DFT results

Crystal; Space group; Case; Functional; Remark; ΔH_f (E_F = E_VBM + E_g/2) [eV]
tetragonal AlGa3P4; I-42m, tetragonal; hydrogen interstitial (H_i), in the growth limit that most favours this defect; r2SCAN with HSE06 band edges; -; 2.16
monoclinic ScTbRb2Te4; P2/m, monoclinic; fluorine replacing tellurium (F_Te), Wyckoff 2m, x = 0.24, y = 0, z = 0.7, optimal growth conditions for forming this defect; r2SCAN+rVV10 with HSE06 band edges; -; 0.57
monoclinic Ga3Cu3Te4Se2; C2, monoclinic; nitrogen replacing selenium (N_Se), 4c site (0.16, 0.75, 0.66), most favorable growth conditions for this defect; r2SCAN+rVV10 with HSE06 band edges; -; 1.79
hexagonal W3Se4S2; P-6m2, hexagonal; selenium-on-tungsten antisite defect (Se_W), 2h site at (1/3, 2/3, 0.32), under growth conditions most favorable to the defect; r2SCAN+rVV10 with HSE06 band edges; "further charges may be stable; The perfect crystal gains by a distortion that a defect or a carrier set off in another calculation, so it is probably unstable at 0 K, and these numbers are for the undistorted form"; 3.42
hexagonal Ba2Li2SbAs; P-6m2, hexagonal; carbon replacing arsenic (C_As), in the growth limit that most favours this defect; r2SCAN+rVV10 with HSE06 band edges; -; 2.99
monoclinic Ge2SeTe; Pm, #6; Pr atom occupying a Ge lattice site, 1a site at x = 0, y = 0, z = 0, growth conditions giving the lowest defect formation energy; r2SCAN+rVV10 with HSE06 band edges; further charges may be stable; 1.43
monoclinic Mg2TeSe; Cm, monoclinic; tellurium self-interstitial (Te_i), in the growth limit that most favours this defect; r2SCAN+rVV10 with HSE06 band edges; -; 2.07
monoclinic BiSr4I5; C2/m, monoclinic; lanthanum replacing strontium (La_Sr), 4i, frac. coords. 0.5 0 0.76, growth conditions minimizing the defect's E_form; r2SCAN+rVV10 with HSE06 band edges; further charges may be stable; 0.33
cubic BeCd3Se4; P-43m, cubic; selenium self-interstitial (Se_i), in the growth limit that most favours this defect; r2SCAN+rVV10 with HSE06 band edges; -; 1.42
monoclinic Ta3LaO9; C2/m, monoclinic; hydrogen interstitial (H_i), in the growth limit that most favours this defect; r2SCAN with HSE06 band edges; -; -0.53
monoclinic TiZr4Pb5O15; Cm, monoclinic; fluorine replacing oxygen (F_O), 4b site (0.17, 0.24, 0.32), under growth conditions most favorable to the defect; r2SCAN with HSE06 band edges; further charges may be stable; -0.27
SrSiN2; P21/c; Sr vacancy, in the growth that favours it most; r2SCAN with HSE06 band edges; -; 1.62
diamond cubic Si; Fd-3m, cubic; substitutional germanium atom (Ge_Si), in the growth limit that most favours this defect; r2SCAN with HSE06 band edges; -; 0.06
cubic Ga4Sb3As; P-43m, cubic; carbon replacing antimony (C_Sb), in the growth limit that most favours this defect; r2SCAN+rVV10 with HSE06 band edges; -; 1.90
hexagonal GaCa6N5; P63/mcm, hexagonal; calcium vacancy defect (Vac_Ca), in the growth limit that most favours this defect; r2SCAN with HSE06 band edges; further charges may be stable; 2.91
trigonal ScAgS2; P-3m1, trigonal; sulfur self-interstitial (S_i), in the growth limit that most favours this defect; r2SCAN with HSE06 band edges; -; 1.82
hexagonal In2SrP2; P63/mmc, hexagonal; arsenic replacing phosphorus (As_P), in the growth limit that most favours this defect; r2SCAN+rVV10 with HSE06 band edges; -; 0.01
Pb5ZrTi4O15; Cmm2; Zr on Ti's site, site 4e at 0 0.3 0.45, in the growth that favours it most; r2SCAN with HSE06 band edges; further charges may be stable; 0.16
pre-perovskite PbTiO3; I4/m; O vacancy, site 8h at 0.26 0.55 0, in the growth that favours it most; r2SCAN with HSE06 band edges; -; 0.27
chalcopyrite-type ZnGeP2; -; carbon replacing phosphorus (C_P), in the growth limit that most favours this defect; r2SCAN with HSE06 band edges; -; 1.78
cubic Sn4Zn3BaO12; Im-3, cubic; tin-on-zinc antisite defect (Sn_Zn), in the growth limit that most favours this defect; r2SCAN with HSE06 band edges; further charges may be stable; -2.31
tetragonal Sn2RuNiNb2; I-42d, tetragonal; ruthenium vacancy defect (Vac_Ru), in the growth limit that most favours this defect; r2SCAN with HSE06 band edges; -; 1.47
monoclinic Zn2Si2AsP3; C2, monoclinic; chromium replacing zinc (Cr_Zn), in the growth limit that most favours this defect; r2SCAN with HSE06 band edges; -; 1.04
trigonal InScAg2O4; P-3m1, trigonal; strontium replacing silver (Sr_Ag), atomic chemical potentials pinned by the products of host decomposition; r2SCAN with HSE06 band edges; -; 1.84